First-principles data

| crystal | symmetry | system | method | result |
|---|---|---|---|---|
| InB7P6As2 | P3m1 | - | PBEsol+D3(BJ) | near-Fermi-level density of states (DOS, window half-width ≈ 0.4 eV) 0.113 states/eV per atom |
| triclinic Pd4MgAs2 | P1 | neutral native Pd interstitial, 28 atoms/cell | HSE06 | near-Fermi-level density of states (DOS, window half-width ≈ 0.4 eV) 0.262 states/eV per atom |
| tetragonal ordered BaTa0.5Nb0.5O3 | P4/mmm | superlattice with 1/1 periodicity | HSE03 | near-Fermi-level density of states (DOS, window half-width ≈ 0.4 eV) 0.204 states/eV per atom |
| Ti4Zn | I4/mmm | Ta substituting for Ti (next to 12 Ti), 1 in 20 | HSE06 | near-Fermi-level density of states (DOS, window half-width ≈ 0.4 eV) 0.787 states/eV per atom |
| Ta4IrC2 | Cmcm | - | HSE06 | near-Fermi-level density of states (DOS, window half-width ≈ 0.4 eV) 0.390 states/eV per atom |
| cubic yttrium hexaboride | Pm-3m | substitutional Cd on the Y site, on 1 of 8 sublattice sites | HSE06 | near-Fermi-level density of states (DOS, window half-width ≈ 0.4 eV) 0.119 states/eV per atom |
| tetragonal VNb7 | I4/mmm | neutral vacant Nb site (next to 12 Nb and 2 V), 32 atoms/cell | r2SCAN | near-Fermi-level density of states (DOS, window half-width ≈ 0.4 eV) 1.357 states/eV per atom |
| trigonal WTaSSe3 | P-3m1 | neutral vacant S site, 36 atoms/cell | rVV10 | near-Fermi-level density of states (DOS, window half-width ≈ 0.4 eV) 0.403 states/eV per atom |
| tetragonal GaNiFe2 | P4/mmm | neutral vacant Ga site, 32 atoms/cell | PBEsol | near-Fermi-level density of states (DOS, window half-width ≈ 0.4 eV) 0.846 states/eV per atom; spin polarization near EF -46.38 %; net μ_spin per cell 40.74 μ_B; largest local spin magnetic moment μ_spin 2.478 μ_B |
| trigonal ordered Sn0.5Si1.5GeC | P3m1 | - | PBEsol | near-Fermi-level density of states (DOS, window half-width ≈ 0.4 eV) 0.144 states/eV per atom |
| hexagonal pentatitanium trisilicide | - | substitutional Pb on the Ti site (8-fold site), on 1 of 30 sublattice sites | HSE06 | near-Fermi-level density of states (DOS, window half-width ≈ 0.4 eV) 0.444 states/eV per atom |
| orthorhombic Ga5BP4Sb2 | Pmm2 | - | TM | near-Fermi-level density of states (DOS, window half-width ≈ 0.4 eV) 0.054 states/eV per atom |
| tetragonal Zn4Au3RhLa2 | P-4m2 | neutral Zn antisite on the Au site (4-fold site), 30 atoms/cell | HSE06 | near-Fermi-level density of states (DOS, window half-width ≈ 0.4 eV) 0.482 states/eV per atom |
| hexagonal AlMoTi2C2 | P6_3mc | neutral Al antisite on the Ti site (3-fold site), 48 atoms/cell | r2SCAN | near-Fermi-level density of states (DOS, window half-width ≈ 0.4 eV) 0.335 states/eV per atom |
| monoclinic HgSn2PbSe4 | P2/m | - | HSE06 | near-Fermi-level density of states (DOS, window half-width ≈ 0.4 eV) 0.190 states/eV per atom |
| Bi2Te3-type diindium tritelluride | R-3m | substitutional Sc on the In site, on 1 of 14 sublattice sites | PBEsol | near-Fermi-level density of states (DOS, window half-width ≈ 0.4 eV) 0.384 states/eV per atom |